Calculated properties

At the PET-OMAD-S (machine-learned potential) level, rhombohedral calcium nitride chloride (R-3m) shows a compression modulus of 62 GPa.